First-principles data

[PET-OMAD-S+D3(BJ) (machine-learned potential)] cubic AlSb (aluminum antimonide) (F-43m, #216): volume of the unit cell = 225.5 Å³, number of atoms in the cell = 8
[r²SCAN] orthorhombic Pd4VTa5 (Cmmm, #65): volume of the unit cell = 325.0 Å³, number of atoms in the cell = 20, volume per atom = 16.25 Å³
[r²SCAN] orthorhombic Ir5RhTi2 (Amm2, #38): volume of the unit cell (Z = 2) = 228.3 Å³, volume per atom = 14.27 Å³
[r²SCAN] L21 MnPd2Ge: volume of the unit cell = 236.8 Å³, number of formula units Z = 4
[HISS] rhombohedral Mo4Nb (R-3m, #166): volume of the unit cell (hexagonal axes, Z = 3) = 235.9 Å³
[DFT-LDA] perite (BiPbO2Cl): volume of the unit cell (Z = 4) = 367.8 Å³, volume per atom = 18.39 Å³
[r²SCAN] trigonal Al40Ba21 (P31m, #157): volume of the unit cell (Z = 1) = 1684 Å³
[r²SCAN] MoSi2-type CuHf2 (I4/mmm, #139): volume of the unit cell (6 atoms) = 111.2 Å³
[PET-OMat-S (machine-learned potential)] orthorhombic Co3Mn2Si (Cmmm, #65): volume of the unit cell = 272.6 Å³, number of formula units Z = 4
[GGA-PBEsol] Au2GeSe3 (Cc): volume of the unit cell = 568.3 Å³, number of formula units Z = 4, volume per atom = 23.68 Å³
[vdW-DF2] monoclinic Fe4V3NbTa4 (P2/m, #10): volume of the unit cell (Z = 1) = 181.4 Å³
[r2SCAN+rVV10] rhombohedral LaTl3Te3 (R3c, #161): volume of the unit cell (hexagonal axes) = 1478 Å³, number of atoms in the cell = 42, volume per atom = 35.20 Å³
[r²SCAN] cubic Ga2Os3As5 (I-43m, #217): volume of the unit cell (Z = 4) = 660.8 Å³
[r²SCAN] orthorhombic PbVNi2 (Cmmm, #65): volume of the unit cell (16 atoms) = 265.0 Å³, volume per atom = 16.56 Å³
[r2SCAN+rVV10] triclinic In3AsS6 (P-1, #2): volume of the unit cell = 441.2 Å³, number of formula units Z = 2, volume per atom = 22.06 Å³
[r²SCAN] Mo2NiRh (Cmmm): volume of the unit cell (Z = 2) = 110.2 Å³
[SevenNet-l3i5 (machine-learned potential)] tetragonal AlCs2H5 (P4/mmm, #123): volume of the unit cell = 162.7 Å³, number of formula units Z = 1
[PET-OMATPES (a learned potential that was trained on r2SCAN), at its own relaxed structure and not DFT's] orthorhombic KFeO2 (potassium ferrite) (Pbca, #61): volume of the unit cell = 1004 Å³, number of formula units Z = 16
[GGA-PBEsol] B19 TiPt (Pmma): volume of the unit cell = 60.45 Å³, number of atoms in the cell = 4
[GGA-PBEsol] orthorhombic iron diselenide: volume of the unit cell (6 atoms) = 95.49 Å³
[r²SCAN] VCo2NiSi5 (P3m1): volume of the unit cell = 115.5 Å³, number of formula units Z = 1
[HSE] monoclinic SbAsO4 (P2_1/c, #14): volume of the unit cell = 345.1 Å³, number of atoms in the cell = 24
[r²SCAN] tetragonal Ga2Pd3Mn (P4/mmm, #123): volume of the unit cell = 87.90 Å³, number of formula units Z = 1
[rSCAN] Cd3Zr (P4/mmm): volume of the unit cell = 84.53 Å³, number of atoms in the cell = 4, volume per atom = 21.13 Å³
[rev-vdW-DF2] monoclinic ordered GeSe0.5S0.5 (P2_1/c, #14): volume of the unit cell (16 atoms) = 350.4 Å³
[r²SCAN] orthorhombic MgPb3S4 (Pmn2_1, #31): volume of the unit cell = 401.9 Å³, number of atoms in the cell = 16
[MACE-MPA-0+D3(BJ) (machine-learned potential)] monoclinic PtSnSSe3 (Cm, #8): volume of the unit cell = 274.6 Å³, number of formula units Z = 2
[rSCAN] cubic AlW3 (Pm-3n, #223): volume of the unit cell = 121.2 Å³, number of atoms in the cell = 8, volume per atom = 15.15 Å³
[r2SCAN+SOC] hexagonal CuAgBa2As2 (P-6m2, #187): volume of the unit cell = 159.6 Å³, number of formula units Z = 1
[r²SCAN] Sc2ZnS4 thiospinel: volume of the unit cell = 1155 Å³, number of formula units Z = 8
[r2SCAN+U] triclinic MoVCoO7 (P-1, #2): volume of the unit cell (20 atoms) = 262.2 Å³
[GGA-PBEsol] trigonal ZnCu2SiO4 (P-3m1, #164): volume of the unit cell (8 atoms) = 85.21 Å³